Calculated properties

formula & symmetry & case & method & result \\
\hline
Cu$_{2}$Ru$_{3}$O$_{8}$(42-1) surface & #12 & Cu termination above Ru$_{3}$O$_{8}$ & r2SCAN meta-GGA & half the trace of the surface stress tensor (tensile positive) 1.5 N/m \\
Sr$_{2}$Cu$_{2}$S$_{3}$(001) surface & #12 & S termination above Cu & r2SCAN meta-GGA & surface formation energy 0.43 J/m2 \\